r2SCAN gives tetragonal ThCo2Ge2 in P4/nmm, no. 129 a conventional cell volume (Z = 2) of 164.0 Å³.
r2SCAN+rVV10 gives hexagonal TlFeO3 in P6_3/mmc, no. 194 a conventional cell volume (10 atoms) of 123.9 Å³.
r2SCAN gives Ba4Mg2Sb3As in Cm a conventional cell volume of 745.8 Å³ and a number of formula units Z of 2.
MACE-MPA-0 (machine-learned potential) gives orthorhombic Al4GaP3Se3 in Pmm2, no. 25 a conventional cell volume of 252.0 Å³ and a number of atoms in the cell of 11.
r2SCAN gives BaLa8Ir4 in C2/m a conventional cell volume of 937.0 Å³ and a number of atoms in the cell of 26.
r2SCAN gives tetragonal Sm2ThAlC in P4/mmm, no. 123 a conventional cell volume (Z = 1) of 127.2 Å³.
r2SCAN predicts that orthorhombic RuAl2Sn4 in Pmma, no. 51 has a conventional cell volume of 698.6 Å³ and a number of atoms in the cell of 28.
SevenNet-l3i5+D3(BJ) (machine-learned potential) gives orthorhombic BaScLiSSe2 in Cmcm, no. 63 a conventional cell volume (24 atoms) of 550.5 Å³.
r2SCAN gives tetragonal SrCuIn5 in I-4m2, no. 119 a conventional cell volume (Z = 6) of 1078 Å³.
r2SCAN+rVV10 predicts that cubic ScWCl6 in Fm-3m, no. 225 has a conventional cell volume of 932.2 Å³ and a number of atoms in the cell of 32.
PET-OMat-S (machine-learned potential) predicts that AgCuAl3 in P2/m has a conventional cell volume (Z = 2) of 165.2 Å³.
r2SCAN+rVV10 gives tetragonal Sr3Ag8TiNb3O13 in P4/nmm, no. 129 a conventional cell volume of 796.3 Å³ and a number of atoms in the cell of 56.
OFR2 predicts that tetragonal Ti3ZnAlIn in I4/mmm, no. 139 has a conventional cell volume of 394.3 Å³ and a number of atoms in the cell of 24.
BEEF-vdW gives half-Heusler HfPdSn in F-43m a conventional cell volume (Z = 4) of 260.6 Å³.
r2SCAN+rVV10 predicts that La3HfBi5 in P63/mcm has a conventional cell volume of 542.5 Å³ and a number of formula units Z of 2.
LDA predicts that trigonal InAlSb2 in P3m1, no. 156 has a conventional cell volume (4 atoms) of 122.5 Å³.
PBEsol gives trigonal In3As2Sb in P3m1, no. 156 a conventional cell volume of 181.7 Å³, a number of atoms in the cell of 6 and a volume per atom of 30.29 Å³.
PET-OMAD-S (machine-learned potential) gives CaIrGaAl in R3m a conventional cell volume (hexagonal axes) of 246.6 Å³ and a number of atoms in the cell of 12.
PBE predicts that hexagonal Na3As (sodium arsenide) in P6_3/mmc, no. 194 has a conventional cell volume of 205.5 Å³, a number of atoms in the cell of 8 and a volume per atom of 25.68 Å³.
r2SCAN gives tetragonal LaRhGeO in P4/nmm, no. 129 a conventional cell volume of 147.7 Å³ and a number of formula units Z of 2.
PBEsol gives HgMg4Te5 in R3m a conventional cell volume (hexagonal axes, 30 atoms) of 1009 Å³.
r2SCAN+rVV10 gives BaTe2O6 in Cmcm a conventional cell volume of 520.2 Å³, a number of atoms in the cell of 36 and a volume per atom of 14.45 Å³.
HSE06 predicts that wurtzite BeSe in P63mc has a conventional cell volume of 68.14 Å³ and a number of atoms in the cell of 4.
HSE06 gives In2Al3As2Sb3 in R3m a conventional cell volume (hexagonal axes) of 867.8 Å³ and a number of atoms in the cell of 30.